DFT results

We ran r2SCAN on La$_3$Ni$_2$Ga [P2$_1$/c, no. 14] and found that its electronic density of states at the Fermi level N(E$_F$) is 0.95 per eV per atom. We ran r2SCAN on Ti$_2$CoPt$_2$CuZn$_2$ [P$\bar{4}$m2, no. 115] and found that its electronic density of states at the Fermi level N(E$_F$) is 0.49 per eV per atom. When Y4ZnIn3 [P4/mmm] is calculated with r2SCAN, the electronic density of states at the Fermi level N(E$_F$) is 0.49 per eV per atom. We ran r2SCAN on Sc$_5$Sn$_4$ [P6$_3$/mcm, no. 193] and found that its electronic density of states at the Fermi level N(E$_F$) is 0.66 per eV per atom. We ran r2SCAN on CaNi$_4$Sb$_{12}$ [Im$\bar{3}$, no. 204] and found that its electronic density of states at the Fermi level N(E$_F$) is 0.65 per eV per atom. We ran r2SCAN on Ni$_2$Ir [Cmcm, no. 63] and found that its electronic density of states at the Fermi level N(E$_F$) is 1.28 per eV per atom. We ran r2SCAN on V$_5$Mn$_4$Rh [P4/mmm, no. 123] and found that its electronic density of states at the Fermi level N(E$_F$) is 0.59 per eV per atom. We ran r²SCAN+rVV10 on Ca$_2$In$_4$Bi$_3$ [C2/m, no. 12] and found that its electronic density of states at the Fermi level N(E$_F$) is 0.49 per eV per atom. We ran r2SCAN on AgNiTe$_2$ [R$\bar{3}$m, no. 166] and found that its electronic density of states at the Fermi level N(E$_F$) is 0.51 per eV per atom. When Na$_3$YPa$_2$Te$_6$ [C2/m, no. 12] is calculated with r²SCAN+rVV10, the electronic density of states at the Fermi level N(E$_F$) is 0.54 per eV per atom. When Y$_2$RhAl [P2$_1$/m, no. 11] is calculated with r2SCAN, the electronic density of states at the Fermi level N(E$_F$) is 0.80 per eV per atom. We ran r2SCAN on Y$_2$Ru$_5$B$_4$ [Fmmm, no. 69] and found that its electronic density of states at the Fermi level N(E$_F$) is 0.61 per eV per atom. We ran r²SCAN+U on LiNiCo$_2$F$_8$ [Cmmm, no. 65] and found that its electronic density of states at the Fermi level N(E$_F$) is 0.52 per eV per atom. We ran r2SCAN on CaRhIn$_6$ [P4/mmm, no. 123] and found that its electronic density of states at the Fermi level N(E$_F$) is 0.31 per eV per atom. When Sr$_2$Ag$_3$GaGe$_4$ [P$\bar{4}$m2, no. 115] is calculated with r2SCAN, the electronic density of states at the Fermi level N(E$_F$) is 0.30 per eV per atom. When BiCr$_2$GeO$_8$ [Cmmm, no. 65] is calculated with r²SCAN+U, the electronic density of states at the Fermi level N(E$_F$) is 0.24 per eV per atom.